Task: estimate the PBEsol+DMFT at 600 K with a fixed double counting result for Ni4N (Pm-3m) (double counting: fixed, kelvin: 600).
Answer: smaller of the magnetic-ion shares of the valence and conduction band edge states in DMFT, taken as 0 when no gap exists or a wide band sets it 0.00 %

Q: What does PBEsol+DMFT at 600 K with a fixed double counting give for NbFeGe (#189) (double counting: fixed, bands: pbesol, kelvin: 600)?
A: The smaller of the magnetic-ion shares of the valence and conduction band edge states in DMFT, taken as 0 when no gap exists or a wide band sets it is 0.00 %.

Task: estimate the PBEsol+DMFT at 600 K with a fixed double counting result for Ti2Nb3Fe10Sn5 (Immm) (double counting: fixed, bands: pbesol, kelvin: 600).
Answer: smaller of the magnetic-ion shares of the valence and conduction band edge states in DMFT, taken as 0 when no gap exists or a wide band sets it 0.00 %

Task: estimate the r2SCAN+DMFT at 600 K result for Ag3Ni4ScO12 (#204).
Answer: smaller of the magnetic-ion shares of the valence and conduction band edge states in DMFT, taken as 0 when no gap exists or a wide band sets it 0.00 %

Task: estimate the r2SCAN+DMFT at 600 K with a fixed double counting result for FeGaSi (#70).
Answer: smaller of the magnetic-ion shares of the valence and conduction band edge states in DMFT, taken as 0 when no gap exists or a wide band sets it 0.00 %

Q: What does PBEsol+DMFT at 600 K with a fixed double counting give for Co8Si (#139) (double counting: fixed, bands: pbesol, kelvin: 600)?
A: The smaller of the magnetic-ion shares of the valence and conduction band edge states in DMFT, taken as 0 when no gap exists or a wide band sets it is 0.00 % and the mean long-time local moment on cobalt in dynamical mean-field theory is 0.64 μB.

Task: estimate the PBEsol+DMFT at 600 K with a fixed double counting result for FePd3Ga4 (R3) (double counting: fixed, bands: pbesol, kelvin: 600).
Answer: smaller of the magnetic-ion shares of the valence and conduction band edge states in DMFT, taken as 0 when no gap exists or a wide band sets it 0.00 %

Q: What does PBEsol+DMFT at 600 K with no U on the anions give for grattarolaite (Fe3O3(PO4)) (double counting: following, bands: pbesol, kelvin: 600)?
A: The smaller of the magnetic-ion shares of the valence and conduction band edge states in DMFT, taken as 0 when no gap exists or a wide band sets it is 41 %.

Q: What does r2SCAN+DMFT at 600 K with J = 0.55 eV and a fixed double counting give for Cr3Al2Ge (#164) (j: 0.55, double counting: fixed, bands: r2scan, kelvin: 600)?
A: The smaller of the magnetic-ion shares of the valence and conduction band edge states in DMFT, taken as 0 when no gap exists or a wide band sets it is 0.00 %.

Task: estimate the r2SCAN+DMFT at 600 K with U = 5 eV and a fixed double counting result for Ni2Pd5Sn (P4/mmm) (u: 5.0, double counting: fixed, bands: r2scan, kelvin: 600).
Answer: smaller of the magnetic-ion shares of the valence and conduction band edge states in DMFT, taken as 0 when no gap exists or a wide band sets it 0.00 %

Q: What does PBEsol+DMFT at 600 K with a fixed double counting give for Mn2AlN (#194) (double counting: fixed, bands: pbesol, kelvin: 600)?
A: The smaller of the magnetic-ion shares of the valence and conduction band edge states in DMFT, taken as 0 when no gap exists or a wide band sets it is 0.00 %.

Q: What does PBEsol+DMFT at 600 K with a fixed double counting give for Mn7F16 (#148) (double counting: fixed, bands: pbesol, kelvin: 600)?
A: The smaller of the magnetic-ion shares of the valence and conduction band edge states in DMFT, taken as 0 when no gap exists or a wide band sets it is 2 %.

Task: estimate the r2SCAN+DMFT at 600 K with a fixed double counting result for LiFe4N4 (#81).
Answer: smaller of the magnetic-ion shares of the valence and conduction band edge states in DMFT, taken as 0 when no gap exists or a wide band sets it 0.00 %

Task: estimate the r2SCAN+DMFT at 600 K with a fixed double counting result for Fe11Co5 (Pm-3m) (double counting: fixed, bands: r2scan, kelvin: 600).
Answer: smaller of the magnetic-ion shares of the valence and conduction band edge states in DMFT, taken as 0 when no gap exists or a wide band sets it 0.00 % and mean long-time local moment on iron in dynamical mean-field theory 2.00 μB

Task: estimate the PBEsol+DMFT at 600 K with a fixed double counting result for Nb2VSe9 (P21/m) (double counting: fixed, bands: pbesol, kelvin: 600).
Answer: smaller of the magnetic-ion shares of the valence and conduction band edge states in DMFT, taken as 0 when no gap exists or a wide band sets it 0.00 %

Task: estimate the r2SCAN+DMFT at 600 K result for Li4Ni3Mn3Nb2O16 (#1) (double counting: following, bands: r2scan, kelvin: 600).
Answer: smaller of the magnetic-ion shares of the valence and conduction band edge states in DMFT, taken as 0 when no gap exists or a wide band sets it 38 %

Q: What does r2SCAN+DMFT at 600 K with a fixed double counting give for Fe6SiB (#11) (double counting: fixed, bands: r2scan, kelvin: 600)?
A: The smaller of the magnetic-ion shares of the valence and conduction band edge states in DMFT, taken as 0 when no gap exists or a wide band sets it is 0.00 %.

Task: estimate the r2SCAN+DMFT at 600 K with a fixed double counting result for Mg2Rh5ZnB2 (#127).
Answer: smaller of the magnetic-ion shares of the valence and conduction band edge states in DMFT, taken as 0 when no gap exists or a wide band sets it 0.00 %

Task: estimate the r2SCAN+DMFT at 600 K with a fixed double counting result for ZrFe6Ge4 (#166).
Answer: smaller of the magnetic-ion shares of the valence and conduction band edge states in DMFT, taken as 0 when no gap exists or a wide band sets it 0.00 %

Task: estimate the r2SCAN+DMFT at 600 K with a fixed double counting result for La13CoPdBi10Te3 (#146) (double counting: fixed, bands: r2scan, kelvin: 600).
Answer: smaller of the magnetic-ion shares of the valence and conduction band edge states in DMFT, taken as 0 when no gap exists or a wide band sets it 0.00 %

Task: estimate the r2SCAN+DMFT at 600 K result for TcO3 (#221) (double counting: following, bands: r2scan, kelvin: 600).
Answer: smaller of the magnetic-ion shares of the valence and conduction band edge states in DMFT, taken as 0 when no gap exists or a wide band sets it 0.00 %

Q: What does r2SCAN+DMFT at 600 K with a fixed double counting give for ZrTi2Fe2Rh3Sn3 (Imm2) (double counting: fixed, bands: r2scan, kelvin: 600)?
A: The smaller of the magnetic-ion shares of the valence and conduction band edge states in DMFT, taken as 0 when no gap exists or a wide band sets it is 0.00 %.

Task: estimate the r2SCAN+DMFT at 600 K with a fixed double counting result for MnTeS (#156).
Answer: smaller of the magnetic-ion shares of the valence and conduction band edge states in DMFT, taken as 0 when no gap exists or a wide band sets it 0.00 %

Q: What does r2SCAN+DMFT at 600 K with a fixed double counting give for V16Fe32Al15Si (#229) (double counting: fixed, bands: r2scan, kelvin: 600)?
A: The smaller of the magnetic-ion shares of the valence and conduction band edge states in DMFT, taken as 0 when no gap exists or a wide band sets it is 0.00 %.

Task: estimate the PBEsol+DMFT at 600 K with a fixed double counting result for FeCo4Ga (#12).
Answer: smaller of the magnetic-ion shares of the valence and conduction band edge states in DMFT, taken as 0 when no gap exists or a wide band sets it 0.00 % and mean long-time local moment on iron in dynamical mean-field theory 2.41 μB

Task: estimate the r2SCAN+DMFT at 600 K with a fixed double counting result for La3Mn2N6 (#139) (double counting: fixed, bands: r2scan, kelvin: 600).
Answer: smaller of the magnetic-ion shares of the valence and conduction band edge states in DMFT, taken as 0 when no gap exists or a wide band sets it 0.00 % and mean long-time local moment on manganese in dynamical mean-field theory 2.11 μB

Task: estimate the r2SCAN+DMFT at 600 K with a fixed double counting result for Ni6IrCu (#225) (double counting: fixed, kelvin: 600).
Answer: smaller of the magnetic-ion shares of the valence and conduction band edge states in DMFT, taken as 0 when no gap exists or a wide band sets it 0.00 %

Task: estimate the PBEsol+DMFT at 600 K with a fixed double counting result for BaV8O16 (#2) (double counting: fixed, bands: pbesol, kelvin: 600).
Answer: smaller of the magnetic-ion shares of the valence and conduction band edge states in DMFT, taken as 0 when no gap exists or a wide band sets it 0.00 %

Task: estimate the PBEsol+DMFT at 600 K with a fixed double counting result for GdFe2B2 (#139).
Answer: smaller of the magnetic-ion shares of the valence and conduction band edge states in DMFT, taken as 0 when no gap exists or a wide band sets it 0.00 % and mean long-time local moment on iron in dynamical mean-field theory 0.69 μB

Task: estimate the r2SCAN+DMFT at 600 K with a fixed double counting result for CrTi2N3 (#71) (double counting: fixed, bands: r2scan, kelvin: 600).
Answer: smaller of the magnetic-ion shares of the valence and conduction band edge states in DMFT, taken as 0 when no gap exists or a wide band sets it 0.00 %

Task: estimate the PBEsol+DMFT at 600 K with a fixed double counting result for Mn3FeSi4 (R3).
Answer: smaller of the magnetic-ion shares of the valence and conduction band edge states in DMFT, taken as 0 when no gap exists or a wide band sets it 0.00 % and mean long-time local moment on manganese in dynamical mean-field theory 0.74 μB

Task: estimate the PBEsol+DMFT at 600 K with J = 0.7 eV and a fixed double counting result for TiMnGe (#189) (j: 0.7, double counting: fixed, kelvin: 600).
Answer: smaller of the magnetic-ion shares of the valence and conduction band edge states in DMFT, taken as 0 when no gap exists or a wide band sets it 0.00 %